compound  space group  system  method  remark  result
Ga2Mg2S5  P-3m1, no. 164  p-type transport  r²SCAN+SOC  -  peak relaxation-time-normalized power factor at 300 K 9.1 ×10¹⁰ W/(m K² s); peak relaxation-time-normalized power factor at 600 K 20 ×10¹⁰ W/(m K² s); peak relaxation-time-normalized power factor at 900 K 32 ×10¹⁰ W/(m K² s)
osmium digermanide  C2/m, no. 12  electron carriers  HSE06+SOC  -  peak relaxation-time-normalized power factor at 300 K 8.7 ×10¹⁰ W/(m K² s); peak relaxation-time-normalized power factor at 600 K 24 ×10¹⁰ W/(m K² s); peak relaxation-time-normalized power factor at 900 K 48 ×10¹⁰ W/(m K² s)
RbAuBr3  C2/m  electrons  r²SCAN+SOC  The undoped crystal's own electrons and holes change the coefficient by 10 μV/K or more up to 10¹⁹ per cm³ at 600 K and up to 10¹⁹ at 900 K, and the second set's often at heavier doping and lower temperature too. Those values hang on the gap, and on giving electrons and holes the same relaxation time. r2SCAN usually makes a gap too narrow. HSE06 gives these bands a gap of 0.76 eV  peak relaxation-time-normalized power factor at 300 K 11 ×10¹⁰ W/(m K² s); peak relaxation-time-normalized power factor at 600 K 19 ×10¹⁰ W/(m K² s); peak relaxation-time-normalized power factor at 900 K 26 ×10¹⁰ W/(m K² s)
As4BeSn2Zn  I-42m, no. 121  p-type transport  r²SCAN+SOC  The undoped crystal's own electrons and holes change the coefficient by 10 μV/K or more up to 10¹⁸ per cm³ at 600 K and up to 10¹⁹ at 900 K, and the second set's often at heavier doping and lower temperature too. Those values, of which some even have their sign reversed, hang on the gap, and on giving electrons and holes the same relaxation time. r2SCAN usually makes a gap too narrow. HSE06 gives these bands a gap of 0.73 eV  peak relaxation-time-normalized power factor at 300 K 8.0 ×10¹⁰ W/(m K² s); peak relaxation-time-normalized power factor at 600 K 28 ×10¹⁰ W/(m K² s); peak relaxation-time-normalized power factor at 900 K 53 ×10¹⁰ W/(m K² s)
Cu3PSe4  Pmn21  electrons  r²SCAN+SOC  The undoped crystal's own electrons and holes change the coefficient by 10 μV/K or more up to 10¹⁸ per cm³ at 600 K and up to 10¹⁹ at 900 K, and the second set's often at heavier doping and lower temperature too. Those values hang on the gap, and on giving electrons and holes the same relaxation time. r2SCAN usually makes a gap too narrow. HSE06 gives these bands a gap of 1.02 eV  peak relaxation-time-normalized power factor at 300 K 8.9 ×10¹⁰ W/(m K² s); peak relaxation-time-normalized power factor at 600 K 26 ×10¹⁰ W/(m K² s); peak relaxation-time-normalized power factor at 900 K 39 ×10¹⁰ W/(m K² s)
PtS2  R-3m  holes  r²SCAN+SOC  The undoped crystal's own electrons and holes change the coefficient by 10 μV/K or more up to 10¹⁸ per cm³ at 900 K, and the second set's often at heavier doping and lower temperature too. Those values hang on the gap, and on giving electrons and holes the same relaxation time. r2SCAN usually makes a gap too narrow. HSE06 gives these bands a gap of 2.11 eV  peak relaxation-time-normalized power factor at 300 K 53 ×10¹⁰ W/(m K² s); peak relaxation-time-normalized power factor at 600 K 77 ×10¹⁰ W/(m K² s); peak relaxation-time-normalized power factor at 900 K 89 ×10¹⁰ W/(m K² s)
FeP4  C2221  electrons  r²SCAN+SOC  The undoped crystal's own electrons and holes change the coefficient by 10 μV/K or more up to 10¹⁸ per cm³ at 900 K, and the second set's often at heavier doping and lower temperature too. Those values hang on the gap, and on giving electrons and holes the same relaxation time. r2SCAN usually makes a gap too narrow. HSE06 gives these bands a gap of 1.81 eV  maximum power factor divided by relaxation time at 300 K with a Seebeck coefficient magnitude of at least 100 μV/K 24 ×10¹⁰ W/(m K² s)
CdKN3O6  R3, no. 146  p-type transport  HSE06+SOC  -  peak relaxation-time-normalized power factor at 300 K 27 ×10¹⁰ W/(m K² s); peak relaxation-time-normalized power factor at 600 K 46 ×10¹⁰ W/(m K² s); peak relaxation-time-normalized power factor at 900 K 60 ×10¹⁰ W/(m K² s)
ordered Ge0.5Si0.5O2  I-4, no. 82  p-type transport  r²SCAN+SOC  The holes are so heavy that they may hop rather than move in bands, which the calculation assumes  peak relaxation-time-normalized power factor at 300 K 15 ×10¹⁰ W/(m K² s); peak relaxation-time-normalized power factor at 600 K 14 ×10¹⁰ W/(m K² s); peak relaxation-time-normalized power factor at 900 K 13 ×10¹⁰ W/(m K² s)
Ag4Bi3InS8  R-3m, no. 166  p-type transport  r²SCAN+SOC  The undoped crystal's own electrons and holes change the coefficient by 10 μV/K or more up to 10²⁰ per cm³ at 300 K, up to 10²¹ at 600 K and up to 10²¹ at 900 K, and the second set's often at heavier doping and lower temperature too. Those values hang on the overlap, and on giving electrons and holes the same relaxation time. r2SCAN can close a real gap. HSE06 gives these bands a gap of 0.06 eV  peak relaxation-time-normalized power factor at 300 K 27 ×10¹⁰ W/(m K² s); peak relaxation-time-normalized power factor at 600 K 60 ×10¹⁰ W/(m K² s); peak relaxation-time-normalized power factor at 900 K 89 ×10¹⁰ W/(m K² s)
ordered BeSe0.5S0.5  P-4m2, no. 115  electron carriers  r²SCAN+SOC  -  peak relaxation-time-normalized power factor at 300 K 3.3 ×10¹⁰ W/(m K² s); peak relaxation-time-normalized power factor at 600 K 12 ×10¹⁰ W/(m K² s); peak relaxation-time-normalized power factor at 900 K 27 ×10¹⁰ W/(m K² s)
Ba2P2Si  P21/c, no. 14  electron carriers  r²SCAN+SOC  The undoped crystal's own electrons and holes change the coefficient by 10 μV/K or more up to 10¹⁸ per cm³ at 600 K and up to 10¹⁹ at 900 K, and the second set's often at heavier doping and lower temperature too. Those values hang on the gap, and on giving electrons and holes the same relaxation time. r2SCAN usually makes a gap too narrow. HSE06 gives these bands a gap of 0.80 eV  peak relaxation-time-normalized power factor at 300 K 6.3 ×10¹⁰ W/(m K² s); peak relaxation-time-normalized power factor at 600 K 17 ×10¹⁰ W/(m K² s); peak relaxation-time-normalized power factor at 900 K 28 ×10¹⁰ W/(m K² s)
Ge7Si25  P1  holes  HSE06+SOC  -  peak relaxation-time-normalized power factor at 300 K 8.7 ×10¹⁰ W/(m K² s); peak relaxation-time-normalized power factor at 600 K 29 ×10¹⁰ W/(m K² s); peak relaxation-time-normalized power factor at 900 K 53 ×10¹⁰ W/(m K² s)
Ca3O7Sn2  Cmc21, no. 36  electron carriers  r²SCAN+SOC  -  peak relaxation-time-normalized power factor at 300 K 2.8 ×10¹⁰ W/(m K² s); peak relaxation-time-normalized power factor at 600 K 7.6 ×10¹⁰ W/(m K² s); peak relaxation-time-normalized power factor at 900 K 13 ×10¹⁰ W/(m K² s)
alpha-YDS  -  p-type transport  HSE06+SOC  The holes are so heavy that they may hop rather than move in bands, which the calculation assumes  peak relaxation-time-normalized power factor at 300 K 2.0 ×10¹⁰ W/(m K² s); peak relaxation-time-normalized power factor at 600 K 2.6 ×10¹⁰ W/(m K² s); peak relaxation-time-normalized power factor at 900 K 3.1 ×10¹⁰ W/(m K² s)
Ba2SmNbO6  Fm-3m  electrons  r²SCAN+SOC  -  peak relaxation-time-normalized power factor at 300 K 37 ×10¹⁰ W/(m K² s); peak relaxation-time-normalized power factor at 600 K 72 ×10¹⁰ W/(m K² s); peak relaxation-time-normalized power factor at 900 K 100 ×10¹⁰ W/(m K² s)
rock salt strontium polonide  -  electron carriers  HSE06+SOC  -  peak relaxation-time-normalized power factor at 300 K 9.8 ×10¹⁰ W/(m K² s); peak relaxation-time-normalized power factor at 600 K 28 ×10¹⁰ W/(m K² s); peak relaxation-time-normalized power factor at 900 K 51 ×10¹⁰ W/(m K² s)
BaPt2S3  P41212, no. 92  p-type transport  r²SCAN+SOC  The undoped crystal's own electrons and holes change the coefficient by 10 μV/K or more up to 10¹⁸ per cm³ at 900 K, and the second set's often at heavier doping and lower temperature too. Those values hang on the gap, and on giving electrons and holes the same relaxation time. r2SCAN usually makes a gap too narrow  peak relaxation-time-normalized power factor at 300 K 7.4 ×10¹⁰ W/(m K² s); peak relaxation-time-normalized power factor at 600 K 21 ×10¹⁰ W/(m K² s); peak relaxation-time-normalized power factor at 900 K 31 ×10¹⁰ W/(m K² s)
lithium gallium oxide  Pna21, no. 33  electron carriers  HSE06+SOC  -  peak relaxation-time-normalized power factor at 300 K 2.7 ×10¹⁰ W/(m K² s); peak relaxation-time-normalized power factor at 600 K 7.5 ×10¹⁰ W/(m K² s); peak relaxation-time-normalized power factor at 900 K 13 ×10¹⁰ W/(m K² s)
AgCuAl2Te4  I-4  electrons  r²SCAN+SOC  -  peak relaxation-time-normalized power factor at 300 K 17 ×10¹⁰ W/(m K² s); peak relaxation-time-normalized power factor at 600 K 48 ×10¹⁰ W/(m K² s); peak relaxation-time-normalized power factor at 900 K 74 ×10¹⁰ W/(m K² s)
B2CS  I-42d, no. 122  p-type transport  r²SCAN+SOC  -  peak relaxation-time-normalized power factor at 300 K 8.4 ×10¹⁰ W/(m K² s); peak relaxation-time-normalized power factor at 600 K 28 ×10¹⁰ W/(m K² s); peak relaxation-time-normalized power factor at 900 K 58 ×10¹⁰ W/(m K² s)
alpha-elemental boron  R-3m, no. 166  electron carriers  r²SCAN+SOC  -  peak relaxation-time-normalized power factor at 300 K 32 ×10¹⁰ W/(m K² s); peak relaxation-time-normalized power factor at 600 K 80 ×10¹⁰ W/(m K² s); peak relaxation-time-normalized power factor at 900 K 120 ×10¹⁰ W/(m K² s)
TeOF2  P21  holes  HSE06+SOC  -  peak relaxation-time-normalized power factor at 300 K 6.9 ×10¹⁰ W/(m K² s); peak relaxation-time-normalized power factor at 600 K 13 ×10¹⁰ W/(m K² s); peak relaxation-time-normalized power factor at 900 K 15 ×10¹⁰ W/(m K² s)
CuKO  I4/mmm, no. 139  p-type transport  r²SCAN+SOC  The undoped crystal's own electrons and holes change the coefficient by 10 μV/K or more up to 10¹⁸ per cm³ at 900 K, and the second set's often at heavier doping and lower temperature too. Those values hang on the gap, and on giving electrons and holes the same relaxation time. r2SCAN usually makes a gap too narrow; The holes are so heavy that they may hop rather than move in bands, which the calculation assumes  peak relaxation-time-normalized power factor at 300 K 5.9 ×10¹⁰ W/(m K² s); peak relaxation-time-normalized power factor at 600 K 5.7 ×10¹⁰ W/(m K² s); peak relaxation-time-normalized power factor at 900 K 5.8 ×10¹⁰ W/(m K² s)